formula  space group  system  theory  remark  result
GaIn2BiS6  P21/m  vanadium substitutional on Ga  r2SCAN+rVV10 with HSE06 band edges  -  zero-phonon line (ZPL) for electron capture at q = +1 1.63 eV; lattice relaxation energy for electron capture by the +1 charge state 0.51 eV; average phonon energy ⟨ħω⟩ for electron trapping at a defect of charge +1 34 meV; lower bound on the electron–phonon coupling strength (Huang–Rhys S) for electron capture at defect charge +1 14.8; classical nonradiative multiphonon (NMP) barrier for electron capture in charge state +1 0.62 eV; peak photon energy emitted if electron capture by the +1 charge state is radiative 1.12 eV
Pb2ZrTiO6  R3m  Sb on Ti's site  DD-RSH-CAM  -  ZPL for capture of a valence-band hole (initial charge state 0) 3.00 eV; lattice reorganization energy λ (h⁺ capture, initial q = 0) 0.83 eV; avg. phonon energy (h⁺ capture at q = 0) 81 meV; 300 K emission peak width (FWHM) for capture of a VBM hole by the 0 charge state 0.64 eV
Cd3SiO5  P4/nmm  Li substitutional on Cd (Li_Cd), 4d site at (0, 0, 0)  r2SCAN with HSE06 band edges  further charges may be stable  zero-phonon line (ZPL) for electron capture at q = 0 1.55 eV; lattice relaxation energy for electron capture by the 0 charge state 1.14 eV; average phonon energy ⟨ħω⟩ for electron trapping at a defect of charge 0 35 meV; lower bound on the electron–phonon coupling strength (Huang–Rhys S) for electron capture at defect charge 0 32.3; classical nonradiative multiphonon (NMP) barrier for electron capture in charge state 0 0.04 eV
MgO2  Pa-3  N on O's site  r2SCAN with HSE06 band edges  -  zero-phonon line (ZPL) for electron capture at q = 0 3.48 eV; lattice relaxation energy for electron capture by the 0 charge state 2.14 eV; average phonon energy ⟨ħω⟩ for electron trapping at a defect of charge 0 69 meV; lower bound on the electron–phonon coupling strength (Huang–Rhys S) for electron capture at defect charge 0 31.2; classical nonradiative multiphonon (NMP) barrier for electron capture in charge state 0 0.21 eV; peak photon energy emitted if electron capture by the 0 charge state is radiative 1.33 eV
Al3GaN4  Pmn21  Ho substitutional on Ga (Ho_Ga)  r2SCAN with HSE06 band edges  -  zero-phonon line (ZPL) for electron capture at q = +1 4.64 eV; lattice relaxation energy for electron capture by the +1 charge state 0.61 eV; average phonon energy ⟨ħω⟩ for electron trapping at a defect of charge +1 70 meV; lower bound on the electron–phonon coupling strength (Huang–Rhys S) for electron capture at defect charge +1 8.7; classical nonradiative multiphonon (NMP) barrier for electron capture in charge state +1 6.68 eV; peak photon energy emitted if electron capture by the +1 charge state is radiative 4.03 eV
AlGaBaTe4  P4/nbm  vacancy on the Te sublattice (V_Te)  r2SCAN+rVV10 with HSE06 band edges  further charges may be stable  zero-phonon line (ZPL) for electron capture at q = +1 0.87 eV; lattice relaxation energy for electron capture by the +1 charge state 0.59 eV; average phonon energy ⟨ħω⟩ for electron trapping at a defect of charge +1 16 meV; lower bound on the electron–phonon coupling strength (Huang–Rhys S) for electron capture at defect charge +1 36.3; classical nonradiative multiphonon (NMP) barrier for electron capture in charge state +1 0.03 eV
ZnTi(BO3)2  P21/c  O vacancy, site 4e at 0.06 0.67 0.9  r2SCAN with HSE06 band edges  further charges may be stable  ZPL for capture of a valence-band hole (initial charge state +1) 3.46 eV; lattice reorganization energy λ (h⁺ capture, initial q = +1) 0.57 eV; avg. phonon energy (h⁺ capture at q = +1) 99 meV; lower bound on the HR factor for hole capture at charge +1 5.8; classical barrier height E_b for nonradiative h⁺ capture at q = +1 3.63 eV; vertical emission energy for radiative hole capture by the +1 state 2.88 eV
scheelite NbLuO4  -  Cl substitutional on O (Cl_O)  r2SCAN with HSE06 band edges  -  ZPL for capture of a valence-band hole (initial charge state 0) 3.86 eV; lattice reorganization energy λ (h⁺ capture, initial q = 0) 0.82 eV; avg. phonon energy (h⁺ capture at q = 0) 72 meV; lower bound on the HR factor for hole capture at charge 0 11.4; classical barrier height E_b for nonradiative h⁺ capture at q = 0 2.80 eV; vertical emission energy for radiative hole capture by the 0 state 3.03 eV
rutile GeO2  P42/mnm  Ge vacancy  HSE  -  zero-phonon line (ZPL) for electron capture at q = -3 1.70 eV; lattice relaxation energy for electron capture by the -3 charge state 1.46 eV; average phonon energy ⟨ħω⟩ for electron trapping at a defect of charge -3 61 meV; lower bound on the electron–phonon coupling strength (Huang–Rhys S) for electron capture at defect charge -3 23.7; classical nonradiative multiphonon (NMP) barrier for electron capture in charge state -3 0.01 eV
α-AgI3O8  -  Cl substitutional on O (Cl_O), 4c (0.08, 0.25, 0.41)  r2SCAN with HSE06 band edges  -  zero-phonon line (ZPL) for electron capture at q = 0 1.91 eV; lattice relaxation energy for electron capture by the 0 charge state 0.84 eV; average phonon energy ⟨ħω⟩ for electron trapping at a defect of charge 0 46 meV; classical nonradiative multiphonon (NMP) barrier for electron capture in charge state 0 0.34 eV; peak photon energy emitted if electron capture by the 0 charge state is radiative 1.07 eV; free-to-bound emission linewidth at 300 K (electron capture in charge state 0) 0.55 eV
Ba2ZnF6  I4/mmm  Ba vacancy  r2SCAN with HSE06 band edges  further charges may be stable  zero-phonon line (ZPL) for electron capture at q = -1 5.41 eV; lattice relaxation energy for electron capture by the -1 charge state 3.07 eV; average phonon energy ⟨ħω⟩ for electron trapping at a defect of charge -1 21 meV; lower bound on the electron–phonon coupling strength (Huang–Rhys S) for electron capture at defect charge -1 145.9; classical nonradiative multiphonon (NMP) barrier for electron capture in charge state -1 0.45 eV; peak photon energy emitted if electron capture by the -1 charge state is radiative 2.34 eV
tetragonal PbTeO3  -  Te antisite on the Pb site (Te_Pb)  r2SCAN with HSE06 band edges  -  ZPL for capture of a valence-band hole (initial charge state -2) 2.46 eV; lattice reorganization energy λ (h⁺ capture, initial q = -2) 0.73 eV; vertical emission energy for radiative hole capture by the -2 state 1.73 eV; 300 K emission peak width (FWHM) for capture of a VBM hole by the -2 charge state 0.51 eV